DFT results

crystal  symmetry  system  functional  result
Ga$_4$S$_2$SeTe  Pm, #6  -  DFT (LDA)  volume 24.6 A^3/atom
4H polytype of SiC containing 10^17.8 Al dopant atoms/cm³ after growth at 2100 °C with anion share 1  -  -  VASP (PBEsol)  log10 p (cm^-3) 17.31; dopant supersaturation -1.82 eV
vanadous chloride (VCl$_2$)  Pnn2, #34  transition: Néel  r2SCAN+U+rVV10 fit to orders, mean field  Néel temperature in the mean-field approximation from a fit to the energies of magnetic configurations 541 K
Al$_2$OsSi$_6$W$_3$  P4/mmm, #123  -  DFT-r2SCAN  calculated energy band gap 0.00 eV
fluorite-type platinum dialuminide  Fm-3m, #225  +4.5% biaxial strain in the (110) plane  DFT-PBEsol  minimum optical phonon frequency ω$_{min}$ at the Γ point (imaginary modes negative) 208.4 cm^-1
CNNbW  P3m1, #156  -  DFT-PBE  heat of formation -0.59 eV per atom
rock-salt calcium monoselenide  -  -  DFT-PBEsol  direction-averaged lattice contribution to the thermal conductivity at 300 K 15.18 W/m·K; directionally averaged lattice thermal conductivity at 300 K without isotope scattering 16.50 W/m·K
CuGaSe$_2$ with Zn impurities at 10^20.4 cm⁻³, obtained under growth conditions of T = 900 °C, anion share 1 and Cu share 1  -  -  HSE (33% exact exchange) defect energies with mass action  log10 p (cm^-3) 19.91; dopant supersaturation -0.0956 eV
GaPSeS3  No. 1  -  r2SCAN+rVV10  heat of formation -0.47 eV per atom
AlGaSb$_2$  P-4m2, #115  at 6 GPa  PBEsol+D3(BJ)  calculated minimum direct band gap 0.797 eV
MnFeCo4Ge2  P4/mmm  -  DFT-r2SCAN  site magnetic moment (max.) 3.31 Bohr magnetons; magnetisation μ$_{0M}$ 1.39 T; abs(P(E$_F$)) 100 %; E(lowest non-FM order) − E(FM) 118 meV per magnetic atom
stannite Cu$_2$GeHgS$_4$  I-42m, #121  point defect Ge$_{\mathrm{Hg}}^{×}$, under +1.5% of biaxial strain in the (001) plane, 32-atom cell  DFT-PBEsol  average outward relaxation of the first-neighbor shell around the defect 0.027 Å; maximum change in position of a host atom 0.027 Å